Simulation summary

Formula; Symmetry; System; Functional; Result; measured
LaTi3; Cmmm; -; PBEsol+DMFT; electronic heat capacity coefficient γ 17.144 mJ/(mol K²); -
Ta2NbP3; #155; -; PBEsol+DMFT; electronic heat capacity coefficient γ 2.400 mJ/(mol K²); -
Pd2NiSb6; #162; (10-10) surface plane, thickness t = 5.7 Å; PBEsol+DMFT; electronic heat capacity coefficient γ 8.712 mJ/(mol K²); -
Ba6Te5S; #12; -; r2SCAN+rVV10; "vibrational entropy (50 K) 115 J/(mol K); vibrational entropy (100 K) 271 J/(mol K); vibrational entropy (200 K) 462 J/(mol K); vibrational entropy (298 K) 578 J/(mol K); vibrational entropy (600 K) 786 J/(mol K); vibrational entropy (1000 K) 938 J/(mol K)"; -
BaCa2P2; #164; -; PET-OMAD-S (machine-learned potential); "lowest optical phonon at the zone centre (negative if imaginary) 81.21 cm⁻¹; mean linear thermal expansion coefficient at 300 K 9.250 10⁻⁶/K; thermal expansion coefficient across the c axis at 300 K 12.95 10⁻⁶/K; thermal expansion coefficient along the c axis at 300 K 1.848 10⁻⁶/K; mean Grüneisen parameter at 300 K 0.841; heat capacity at constant pressure at 300 K 118.50 J/(mol K)"; -
VFe6Pd12; R-3; -; r2SCAN; "energy above hull 38 meV/atom; cohesive energy 4.46 eV/atom; states at Fermi level 0.61 per eV per atom; unenhanced Sommerfeld coefficient 27.4 mJ/(mol K²); density 10.26 g/cm³"; -
GdGaO3; Pnma; -; r2SCAN; "volume at 300 K 11.35 Å³/atom; density at 300 K 8.05 g/cm³; static bulk modulus 196 GPa; bulk modulus at 0 K 191 GPa; bulk modulus at 300 K 188 GPa; heat capacity at constant pressure at 300 K 100.5 J/(mol K)"; -
CuTiTe2; #11; -; r2SCAN; "energy above hull 25 meV/atom; cohesive energy 3.87 eV/atom; states at Fermi level 0.19 per eV per atom; unenhanced Sommerfeld coefficient 1.80 mJ/(mol K²); density 6.48 g/cm³; formation energy with spin-orbit coupling -0.586 eV/atom"; -
ScHf2ZrN4; #10; -; r2SCAN; "energy above hull 23 meV/atom; cohesive energy 7.22 eV/atom; states at Fermi level 0.27 per eV per atom; unenhanced Sommerfeld coefficient 5.04 mJ/(mol K²); density 9.79 g/cm³; formation energy with spin-orbit coupling -2.015 eV/atom"; -
ZrTaS4; #12; -; r2SCAN+rVV10; "energy above hull 43 meV/atom; cohesive energy 5.90 eV/atom; states at Fermi level 0.36 per eV per atom; unenhanced Sommerfeld coefficient 5.04 mJ/(mol K²); density 5.28 g/cm³; formation energy with spin-orbit coupling -1.457 eV/atom"; -
Ni2AuSn2Sb2; R-3m; (0001) surface, 8.8 Å film; PBEsol+DMFT; electronic heat capacity coefficient γ 12.502 mJ/(mol K²); -
ThPdAl3; #107; element: Al; r2SCAN, harmonic; "ratio of the lowest phonon gap's upper edge to its lower (1 if there is no gap) by r2SCAN 1.15; zero-point energy by r2SCAN 38.0 meV per atom; vibrational entropy at 298 K by r2SCAN 151.0 J/(mol K); mean frequency of Al's vibrations by r2SCAN 265 cm⁻¹; mean force constant of Al by r2SCAN 120 N/m; root-mean-square displacement of Al along one axis at 0 K by r2SCAN 0.0519 Å"; -
open-framework elemental silicon (Si24); -; -; r2SCAN; "isochoric heat capacity (50 K) 0.28 k_B per atom; isochoric heat capacity (100 K) 0.89 k_B per atom; isochoric heat capacity (200 K) 1.89 k_B per atom; isochoric heat capacity (298 K) 2.38 k_B per atom; isochoric heat capacity (600 K) 2.81 k_B per atom; isochoric heat capacity (1000 K) 2.93 k_B per atom"; Si (cubic, Fd-3m): heat capacity 19.7 J/(mol K) (300 K)
hcp metallic lithium (Li); #194; -; r2SCAN; "energy above hull 0.0 meV/atom; cohesive energy 1.58 eV/atom; states at Fermi level 0.46 per eV per atom; unenhanced Sommerfeld coefficient 1.09 mJ/(mol K²); density 0.55 g/cm³"; "density 0.544 g/cm³ (hcp, 78 K, X-ray diffraction); Li (bcc, Im-3m): cohesive energy 1.63 eV per atom, Sommerfeld coefficient 1.63 mJ/(mol K²)"
V4CrRu; #65; -; r2SCAN; "energy above hull 18 meV/atom; cohesive energy 4.98 eV/atom; states at Fermi level 0.44 per eV per atom; unenhanced Sommerfeld coefficient 6.30 mJ/(mol K²); density 7.68 g/cm³"; -
TiMo2SiC2; P63/mmc; -; PBEsol+DMFT; electronic heat capacity coefficient γ 9.012 mJ/(mol K²); -